Simulation summary

| crystal | space group | system | theory | result |
|---|---|---|---|---|
| Ir3V | P6_3/mmc, hexagonal | - | rMGGAC | density of states within about 0.4 eV of the Fermi level 0.463 states/eV per atom |
| As3Ga2N3Sb4 | Pmm2, orthorhombic | - | revTPSS | density of states within about 0.4 eV of the Fermi level 0.271 states/eV per atom |
| C7Si4Sn | P1, triclinic | - | GFN1-xTB (tight binding) | density of states within about 0.4 eV of the Fermi level 0.208 states/eV per atom; shear modulus (Hill average) 32.74 GPa; Young's modulus (Hill average) 89.81 GPa; Poisson's ratio (Hill average) 0.372; longitudinal speed of sound in a polycrystal 6.924 km/s; transverse speed of sound in a polycrystal 3.128 km/s |
| ZnGeAs2 | C2 | - | r2SCAN-L | density of states within about 0.4 eV of the Fermi level 0.077 states/eV per atom |
| MoFeNi14 | P4/mmm | neutral Ni vacancy (site 5 of 5), 32-atom cell | DFT (PBEsol) | density of states within about 0.4 eV of the Fermi level 1.393 states/eV per atom; spin polarisation near the Fermi level -32.43 %; net spin moment of the cell 15.79 μB; largest spin moment on one atom 2.937 μB |
| Sr2VNbO6 | C2/m | no spin | r2SCAN meta-GGA | density of states within about 0.4 eV of the Fermi level 0.371 states/eV per atom |
| ZrAuCu4 | F-43m | neutral Zr vacancy, 24-atom cell | r2SCAN+SOC | density of states within about 0.4 eV of the Fermi level 0.443 states/eV per atom |
| VCo3 | Pm-3m | Cd substituting for Co, 1 in 24 | TASK | density of states within about 0.4 eV of the Fermi level 0.864 states/eV per atom |
| Al3CuIrNiY3 | P-62m, hexagonal | - | DFT-LDA | density of states within about 0.4 eV of the Fermi level 0.788 states/eV per atom |
| Pd9Sb2Ta | P4/mmm, tetragonal | Ta_Pd^{×} (site 4 of 4), 24-atom cell | HSE06 hybrid DFT | density of states within about 0.4 eV of the Fermi level 0.382 states/eV per atom |
| InSc2Zr | P4/mmm, tetragonal | - | HSE12s | density of states within about 0.4 eV of the Fermi level 0.730 states/eV per atom |
| BeCuS2 | P-4m2, tetragonal | - | HISS | density of states within about 0.4 eV of the Fermi level 0.350 states/eV per atom |
| Au3CuNi2Sn6 | P-31m, trigonal | Li_Au (next to 2 Ni and 6 Sn), 1 in 9 | r2SCAN meta-GGA | density of states within about 0.4 eV of the Fermi level 0.378 states/eV per atom |
| NbPd8Pt2Ta | C2/m, monoclinic | +3% uniaxial strain along [100] | vdW-DF-cx | density of states within about 0.4 eV of the Fermi level 0.633 states/eV per atom |
| C15 Co2Ti | - | Al_Co, 1 in 16 | OFR2 | density of states within about 0.4 eV of the Fermi level 1.373 states/eV per atom |
| Ti4NbCN4 | R3m | - | SOGGA11 | density of states within about 0.4 eV of the Fermi level 0.384 states/eV per atom |
| AlAsB5P5 | P3m1, trigonal | -1.5% uniaxial strain along [11-20] | vdW-DF-cx | density of states within about 0.4 eV of the Fermi level 0.111 states/eV per atom |
| O5OsPRu | C2/c, monoclinic | - | HSE06 hybrid DFT | density of states within about 0.4 eV of the Fermi level 0.051 states/eV per atom |
| BNbV | I4/mmm, tetragonal | N_i^{×}, 30-atom cell | r2SCAN meta-GGA | density of states within about 0.4 eV of the Fermi level 0.371 states/eV per atom |
| Ga7MgSr2 | P-4m2, tetragonal | V_Ga^{×} (site 2 of 5), 30-atom cell | r2SCAN meta-GGA | density of states within about 0.4 eV of the Fermi level 0.273 states/eV per atom |
| zirconium dialuminide | I4_1/amd, tetragonal | - | r2SCAN meta-GGA | density of states within about 0.4 eV of the Fermi level 0.312 states/eV per atom |
| rock-salt zinc selenide | - | - | HSE06 hybrid DFT | density of states within about 0.4 eV of the Fermi level 0.209 states/eV per atom |
| Au4Ga3Sn3 | P3m1 | Cd substituting for Ga (site 1 of 3), 16.7% Cd | r2SCAN meta-GGA | density of states within about 0.4 eV of the Fermi level 0.334 states/eV per atom |
| MoN2Ti | P312, trigonal | - | optB88-vdW | density of states within about 0.4 eV of the Fermi level 0.357 states/eV per atom |